Calculated properties

Ni2PtSb (P4/mmm) / DFT (r2SCAN) / states at the Fermi level per eV per atom of its element (Ni 3d): 0.56 / states at the Fermi level per eV per atom of its element (Pt 5d): 0.32 / states at the Fermi level per eV per atom of its element (Sb 5s): 0.044 / states at the Fermi level per eV per atom of its element (Sb 5p): 0.34
Ba2SrYS4 (P2/m) / r²SCAN+rVV10 / states at the Fermi level per eV per atom of its element (Ba 5d): 0.45 / states at the Fermi level per eV per atom of its element (Sr 4d): 0.20 / states at the Fermi level per eV per atom of its element (Y 4d): 0.56 / states at the Fermi level per eV per atom of its element (S 3p): 0.031
cubic CuMgRhZr (F4̄3m) / DFT (r2SCAN) / states at the Fermi level per eV per atom of its element (Zr 4d): 1.14 / states at the Fermi level per eV per atom of its element (Rh 4d): 0.58 / states at the Fermi level per eV per atom of its element (Cu 3d): 0.16
monoclinic AsAuSc₄Te₂ (P2/m) / DFT (r2SCAN) / states at the Fermi level per eV per atom of its element (Sc 3d): 1.00 / states at the Fermi level per eV per atom of its element (Au 5d): 0.057 / states at the Fermi level per eV per atom of its element (As 4s): 0.004 / states at the Fermi level per eV per atom of its element (As 4p): 0.059 / states at the Fermi level per eV per atom of its element (Te 5s): 0.007 / states at the Fermi level per eV per atom of its element (Te 5p): 0.099
rhombohedral Al₆Ga₁₂Mo (R3̄) / DFT (r2SCAN) / states at the Fermi level per eV per atom of its element (Mo 4d): 0.73 / states at the Fermi level per eV per atom of its element (Ga 4s): 0.080 / states at the Fermi level per eV per atom of its element (Ga 4p): 0.27 / states at the Fermi level per eV per atom of its element (Al 3p): 0.18
monoclinic Sc₆Se₅Si (C2/m) / DFT (r2SCAN) / states at the Fermi level per eV per atom of its element (Sc 3d): 0.89 / states at the Fermi level per eV per atom of its element (Si 3p): 0.048 / states at the Fermi level per eV per atom of its element (Se 4p): 0.060
CrTi3S8 (R-3m) / r²SCAN+rVV10 / states at the Fermi level per eV per atom of its element (Cr 3d): 0.62 / states at the Fermi level per eV per atom of its element (Ti 3d): 0.12 / states at the Fermi level per eV per atom of its element (S 3p): 0.34
Pd5GaBi (P4/mmm) / DFT (r2SCAN) / states at the Fermi level per eV per atom of its element (Pd 4d): 0.12 / states at the Fermi level per eV per atom of its element (Ga 4s): 0.027 / states at the Fermi level per eV per atom of its element (Ga 4p): 0.24 / states at the Fermi level per eV per atom of its element (Bi 6s): 0.045 / states at the Fermi level per eV per atom of its element (Bi 6p): 0.27
orthorhombic AgBa₄Ga₃ (Pmm2) / DFT (r2SCAN) / states at the Fermi level per eV per atom of its element (Ba 5d): 0.91 / states at the Fermi level per eV per atom of its element (Ag 4d): 0.073 / states at the Fermi level per eV per atom of its element (Ga 4s): 0.023 / states at the Fermi level per eV per atom of its element (Ga 4p): 0.96
tetragonal Ga₉Hf₂Y (P4/mmm) / DFT (r2SCAN) / states at the Fermi level per eV per atom of its element (Y 4d): 0.28 / states at the Fermi level per eV per atom of its element (Hf 5d): 0.44 / states at the Fermi level per eV per atom of its element (Ga 4s): 0.080 / states at the Fermi level per eV per atom of its element (Ga 4p): 0.17
orthorhombic AlAu₂Zn₃ (Cmcm) / DFT (r2SCAN) / states at the Fermi level per eV per atom of its element (Au 5d): 0.053 / states at the Fermi level per eV per atom of its element (Zn 3d): 0.004 / states at the Fermi level per eV per atom of its element (Al 3p): 0.30
monoclinic Br₄O₃Tc₂ (C2/m) / r²SCAN+rVV10 / states at the Fermi level per eV per atom of its element (Tc 4d): 0.28 / states at the Fermi level per eV per atom of its element (O 2p): 0.11 / states at the Fermi level per eV per atom of its element (Br 4p): 0.020